r2SCAN shifted to the HSE06 gap gives tetragonal sodium silver bismuth sulfide (NaAgBi2S4) (I-4m2) a n(0) of 3.96, an electronic dielectric constant of 15.7, an optical constant n at 589 nm of 4.18, a birefringence Δn at long wavelengths of 0.933, a Δn(589 nm) of 0.714 and an absorption threshold for vertical transitions at α = 1 μm⁻¹ of 0.96 eV.
r2SCAN+U shifted to the HSE06 gap predicts that rhombohedral magnesium cobalt oxide (MgCo4O8) (R3m) has a n(0) of 2.72, an electronic dielectric constant of 7.40, an optical constant n at 589 nm of 3.47, a birefringence Δn at long wavelengths of 0.318, a Δn(589 nm) of 0.735 and an absorption threshold for vertical transitions at α = 1 μm⁻¹ of 2.15 eV.